Simulation summary

Task: estimate the MACE-MPA-0 (machine-learned potential) result for fluorite-type PtIn2.
Answer: volume of the conventional unit cell 271.9 Å³ and number of formula units Z 4

Task: estimate the HSE06 hybrid DFT result for ScCuSn in F-43m.
Answer: volume of the conventional unit cell (Z = 4) 239.6 Å³ and volume per atom 19.97 Å³

Task: estimate the r2SCAN meta-GGA result for Sm4Mg14Ni3Cd3 in Pm.
Answer: volume of the conventional unit cell 533.5 Å³ and number of atoms in the cell 24

Task: estimate the r2SCAN+rVV10 result for MgZrAs2Se6 in P-1.
Answer: volume of the conventional unit cell 482.6 Å³ and number of formula units Z 2

Task: estimate the r2SCAN+U result for Rb2CrO3 in C2/c.
Answer: volume of the conventional unit cell 408.0 Å³ and number of formula units Z 4

Q: What does DFT-LDA give for TlAsO4 in I-4 (remark: doubtful: it relaxed to a cell whose proportions differ from the given one's by over 8%)?
A: The volume of the conventional unit cell is 187.7 Å³ and the number of atoms in the cell is 12.

Q: What does rMS-RPBEl give for A15 Ta3Au in Pm-3n?
A: The volume of the conventional unit cell is 140.0 Å³ and the number of formula units Z is 2.

Q: What does DFT (PBEsol) give for antiperovskite ZnCNi3?
A: The volume of the conventional unit cell (Z = 1) is 51.47 Å³.

Q: What does r2SCAN meta-GGA give for SiO2 in C2/m?
A: The volume of the conventional unit cell (Z = 24) is 1359 Å³.

Q: What does HSE06 hybrid DFT give for Sc3Zr in I4/mmm?
A: The volume of the conventional unit cell is 195.3 Å³ and the number of formula units Z is 2.

Q: What does r2SCAN+rVV10 give for RbKSiS3 in C2/m?
A: The volume of the conventional unit cell (Z = 4) is 664.3 Å³.

Q: What does EAM (force field) give for Ta3WAl12 in Immm?
A: The volume of the conventional unit cell is 539.2 Å³ and the number of formula units Z is 2.

Task: estimate the r2SCAN meta-GGA result for BaCoGaN2 in P1.
Answer: volume of the conventional unit cell 1417 Å³ and number of atoms in the cell 80

Task: estimate the r2SCAN meta-GGA result for Sc4Pd2Ag in R-3m.
Answer: volume of the conventional unit cell (hexagonal axes, Z = 3) 424.7 Å³

Task: estimate the PET-OMat-S (machine-learned potential) result for HgGa4As4Te in R3m.
Answer: volume of the conventional unit cell (hexagonal axes, 30 atoms) 780.5 Å³ and volume per atom 26.02 Å³

Q: What does r2SCAN+U give for Ca2NiF6 in P4_2/mnm?
A: The volume of the conventional unit cell (Z = 2) is 254.2 Å³.